Calculated properties

Task: estimate the r²SCAN result for Y3Ru3Zn (Cmcm).
Answer: energy above hull (E_hull) 15 meV/atom, cohesive energy 5.02 eV per atom, DOS at EF 0.61 per eV per atom, bare electronic specific heat coefficient γ 10.08 mJ/(mol K²) and ρ 7.30 g cm⁻³

Task: estimate the r²SCAN result for Sc5Ni2As (I4/mcm).
Answer: energy above hull (E_hull) 16 meV/atom, cohesive energy 4.68 eV per atom, DOS at EF 0.53 per eV per atom, bare electronic specific heat coefficient γ 10.00 mJ/(mol K²) and ρ 4.66 g cm⁻³

Task: estimate the PBEsol result for sodium calcium phosphide (NaCaP) (P-62m, no. 189).
Answer: min. optical phonon freq. at Γ (imag. as negative) 130.3 cm^-1, average linear thermal expansion coefficient at 300 K 18.90 10⁻⁶/K, in-plane (⊥ c) coefficient of linear thermal expansion at 300 K 18.57 10⁻⁶/K, linear thermal expansivity along c at 300 K 19.55 10⁻⁶/K, macroscopic Grüneisen parameter at 300 K 1.476 and Cp at 300 K 71.61 J/(mol K)

Task: estimate the PBEsol+DMFT result for iron boride (FeB) (P-6m2, no. 187) (+1.5% [1-100] uniaxial strain, lateral dimensions fixed).
Answer: electronic specific-heat coefficient γ 2.786 mJ/(mol K²)
Measurements on unstrained FeB (Pnma) find a Sommerfeld coefficient of 10.33 mJ/(mol K²).

Task: estimate the r²SCAN result for intermetallic Ta2Ga3Al4 (C2/m, no. 12).
Answer: energy above hull (E_hull) 95 meV/atom, cohesive energy 4.53 eV per atom, DOS at EF 0.33 per eV per atom, bare electronic specific heat coefficient γ 7.02 mJ/(mol K²), ρ 7.91 g cm⁻³ and DFT+SOC formation energy -0.213 eV per atom

Task: estimate the r2SCAN+rVV10 result for ZrP2S7 (Fddd, no. 70).
Answer: vibrational entropy at 50 K 23 J/(mol K), vibrational entropy at 100 K 74 J/(mol K), vibrational entropy at 200 K 173 J/(mol K), vibrational entropy at 298 K 251 J/(mol K), vibrational entropy at 600 K 409 J/(mol K) and vibrational entropy at 1000 K 533 J/(mol K)

Q: What does r2SCAN, harmonic, at constant volume give for Sc4SbTe3 (P63/mmc, no. 194)?
A: The harmonic phonon specific heat Cph at 298 K using the r2SCAN functional is 190.4 J/(mol K).

Q: What does r²SCAN give for barium platinum arsenide (BaPt2As2) (C2/m, no. 12)?
A: The energy above hull (E_hull) is 92 meV/atom, the cohesive energy is 4.65 eV per atom, the DOS at EF is 0.56 per eV per atom, the bare electronic specific heat coefficient γ is 6.65 mJ/(mol K²), the ρ is 9.81 g cm⁻³ and the DFT+SOC formation energy is -0.799 eV per atom.

Task: estimate the PBEsol+DMFT at 600 K with a fixed double counting result for A15 V3Ni.
Answer: magnetic-ion contribution to the states at the poorer edge of the DMFT gap (0 if there is no gap or a wide band sets it) 0.00 % and electronic heat capacity coefficient by DMFT 17.84 mJ/(mol K²)

Q: What does PBEsol+DMFT give for intermetallic Ta2Co3Cu (R-3m, no. 166)?
A: The electronic specific-heat coefficient γ is 14.352 mJ/(mol K²).

Q: What does PBEsol+DMFT give for intermetallic Ti2ZnAl3 (P63/mmc, no. 194)?
A: The electronic specific-heat coefficient γ is 11.532 mJ/(mol K²).

Task: estimate the r²SCAN result for intermetallic TiVCu (P4/nmm, no. 129).
Answer: cohesive energy 4.51 eV per atom, DOS at EF 0.80 per eV per atom, bare electronic specific heat coefficient γ 5.64 mJ/(mol K²) and ρ 6.42 g cm⁻³

Task: estimate the PBEsol+DMFT result for the intermetallic TaFe (110) surface (Pm-3m, no. 221) (thickness t = 10.7 Å).
Answer: electronic specific-heat coefficient γ 7.786 mJ/(mol K²)

Task: estimate the r²SCAN result for intermetallic Sc3HfIr12 (P4/mmm, no. 123).
Answer: energy above hull (E_hull) 9 meV/atom, cohesive energy 7.20 eV per atom, DOS at EF 1.05 per eV per atom, bare electronic specific heat coefficient γ 39.5 mJ/(mol K²), ρ 17.99 g cm⁻³ and DFT+SOC formation energy -0.696 eV per atom

Q: What does r²SCAN give for Zr3CoIn (C2/m)?
A: The energy above hull (E_hull) is 113 meV/atom, the cohesive energy is 5.06 eV per atom, the DOS at EF is 0.72 per eV per atom, the bare electronic specific heat coefficient γ is 8.50 mJ/(mol K²) and the ρ is 7.27 g cm⁻³.

Q: What does r2SCAN+rVV10 give for amorphous 58.2TiO2·21.2La2O3·20.6HfO2 (remark: a learned potential made the glass)?
A: The vibrational entropy S_vib at 300 K is 2.48 k_B per atom and the energy of zero-point motion is 66.3 meV/atom.

Q: What does r²SCAN give for intermetallic Y3Co2Ga (P4/mmm, no. 123)?
A: The energy above hull (E_hull) is 37 meV/atom, the cohesive energy is 4.42 eV per atom, the DOS at EF is 0.42 per eV per atom, the bare electronic specific heat coefficient γ is 5.88 mJ/(mol K²) and the ρ is 6.05 g cm⁻³.

Q: What does r²SCAN give for potassium palladium fluoride (K2PdF6) (P-3m1, no. 164)?
A: The vibrational entropy at 50 K is 28.8 J/(mol K), the vibrational entropy at 100 K is 85.5 J/(mol K), the vibrational entropy at 200 K is 182.7 J/(mol K), the vibrational entropy at 298 K is 254.7 J/(mol K), the vibrational entropy at 600 K is 397.8 J/(mol K) and the vibrational entropy at 1000 K is 509.4 J/(mol K).

Task: estimate the PBEsol+DMFT result for VZrPtS6 (P3m1) (on the lattice of HfZrPtS6).
Answer: electronic specific-heat coefficient γ 70.974 mJ/(mol K²)

Task: estimate the r2SCAN+rVV10 result for La8SbP3Te4 (R-3m, no. 166).
Answer: energy above hull (E_hull) 16 meV/atom, cohesive energy 5.43 eV per atom, DOS at EF 0.41 per eV per atom, bare electronic specific heat coefficient γ 15.4 mJ/(mol K²), ρ 6.05 g cm⁻³ and DFT+SOC formation energy -1.848 eV per atom

Q: What does r²SCAN give for Zr3CSbN (P-3m1, no. 164)?
A: The energy above hull (E_hull) is 115 meV/atom, the cohesive energy is 6.52 eV per atom, the DOS at EF is 0.52 per eV per atom, the bare electronic specific heat coefficient γ is 7.32 mJ/(mol K²), the ρ is 7.34 g cm⁻³ and the DFT+SOC formation energy is -1.179 eV per atom.

Task: estimate the r²SCAN result for calcium niobium nickel arsenide (Ca2NbNi3As4) (P-4m2, no. 115).
Answer: energy above hull (E_hull) 80 meV/atom, cohesive energy 4.32 eV per atom, DOS at EF 0.50 per eV per atom, bare electronic specific heat coefficient γ 11.7 mJ/(mol K²) and ρ 6.25 g cm⁻³

Task: estimate the PBEsol+DMFT result for VRh (P4/mmm).
Answer: electronic specific-heat coefficient γ 7.350 mJ/(mol K²)

Q: What does PBEsol+DMFT give for intermetallic RhPd3 (Cmmm, no. 65)?
A: The electronic specific-heat coefficient γ is 19.576 mJ/(mol K²).

Q: What does PBEsol+DMFT give for intermetallic PdNi4 (I4/m, no. 87)?
A: The electronic specific-heat coefficient γ is 123.20 mJ/(mol K²).

Q: What does PBEsol+DMFT give for NbFe2Co8 (C2/m)?
A: The electronic specific-heat coefficient γ is 130.8 mJ/(mol K²).

Task: estimate the r2SCAN+rVV10 result for SiOF2 (P21, no. 4).
Answer: vibrational entropy at 50 K 12.4 J/(mol K), vibrational entropy at 100 K 30.4 J/(mol K), vibrational entropy at 200 K 60.8 J/(mol K), vibrational entropy at 298 K 84.8 J/(mol K), vibrational entropy at 600 K 139.2 J/(mol K) and vibrational entropy at 1000 K 185.6 J/(mol K)

Q: What does r²SCAN give for amorphous Zr61Y39 (remark: a learned potential made the glass; some cells are partly ordered)?
A: The electronic density of states at the Fermi energy is 1.2 per eV per atom and the γ_band is 3.4 ×10⁻⁴ k_B/K per atom.

Q: What does PBEsol+DMFT give for Ti2Fe2Ir2SnAl (P-4m2, no. 115) (uniaxial [110] strain of -1%)?
A: The electronic specific-heat coefficient γ is 27.856 mJ/(mol K²).

Task: estimate the PBEsol+DMFT result for tantalum molybdenum carbide (Ta4MoC4) (I4/m, no. 87).
Answer: electronic specific-heat coefficient γ 6.084 mJ/(mol K²)

Q: What does PBEsol+DMFT give for lithium cobalt silicide (LiCo2Si) (Fm-3m, no. 225) (at the lattice parameters of MnCo2Si)?
A: The electronic specific-heat coefficient γ is 5.808 mJ/(mol K²).

Q: What does PET-OMAD-S (machine-learned potential) give for gallium bismuth antimonide (Ga4BiSb3) (P-43m, no. 215)?
A: The average linear thermal expansion coefficient at 300 K is 5.320 10⁻⁶/K, the macroscopic Grüneisen parameter at 300 K is 0.539, the Cp at 300 K is 192.00 J/(mol K) and the 298.15 K entropy is 330.16 J/(mol K).